Computed values

formula	symmetry	theory	largest altermagnetic splitting [eV]	mean altermagnetic splitting [eV]	lead of the best altermagnetic order over the best other [meV per magnetic atom]
Fe2SiSe4	Pnma	r2SCAN	0.20	0.019	0.9
potassium manganese chloride	Pnma, No. 62	r²SCAN+U+rVV10	0.04	0.006	5.0
NiTeO4	I41md, No. 109	r²SCAN+U	0.56	0.114	0.4
SrMgMn2Ge2	P4/nmm, No. 129	r2SCAN	0.35	0.085	1.0
CuFeO(AsO4)	C2/c	r²SCAN+rVV10	0.37	0.062	21.5
CoCrVO5	C2/c, No. 15	r²SCAN+U	0.37	0.063	9.3
NiFeO(SO4)	C2/c, No. 15	r²SCAN+U	0.49	0.127	4.5
PbCuO2	Imma, No. 74	r2SCAN	0.21	0.039	13.8
RbRuO4	Pnma, No. 62	r2SCAN	0.00	0.000	0.0
Mg4Co2GeO8	I4/mmm, No. 139	r²SCAN+U	0.48	0.075	23.5